r²SCAN predicts that monoclinic Be2Na2F7 in C2/m has an other spins edge below the valence band top of 0.03 eV and an other spins edge above the conduction band bottom of 6.92 eV.

r²SCAN gives MnPa2Se6 in P21/c an other spins edge below the valence band top of 0.24 eV and an other spins edge above the conduction band bottom of 0.05 eV.

r²SCAN gives trigonal ZnCuNaF6 in P-31c an other spins edge below the valence band top of 0.06 eV and an other spins edge above the conduction band bottom of 4.41 eV.

r2SCAN+U+rVV10 gives francisite-type BiCu3O8Se2Br an other spins edge below the valence band top of 0.04 eV and an other spins edge above the conduction band bottom of 1.91 eV.

r2SCAN+rVV10 gives triclinic C8H22N8NiO10 in P-1 an other spins edge below the valence band top of 0.02 eV and an other spins edge above the conduction band bottom of 0.76 eV.

r2SCAN+rVV10 predicts that triclinic C10H15Cl2CrO in P-1 has an other spins edge below the valence band top of 0.34 eV and an other spins edge above the conduction band bottom of 0.61 eV.

r2SCAN+U gives monoclinic U2ScBa3O9 in Cm an other spins edge below the valence band top of 2.68 eV and an other spins edge above the conduction band bottom of 0.21 eV.

r2SCAN+rVV10 gives monoclinic CeLaK2S4 in P2/m an other spins edge below the valence band top of 2.05 eV and an other spins edge above the conduction band bottom of 0.09 eV.

r2SCAN+rVV10 predicts that triclinic C32H36FeN4 in P-1 has an other spins edge below the valence band top of 0.70 eV and an other spins edge above the conduction band bottom of 0.00 eV.

r2SCAN+U gives trigonal UAgKCl6 in P-31c an other spins edge below the valence band top of 0.26 eV and an other spins edge above the conduction band bottom of 0.90 eV.